First-principles data

Mn2Ti3SnO12 [Cmmm] | r2SCAN+U | volume of the unit cell: 371.9 Å³ | number of atoms in the cell: 36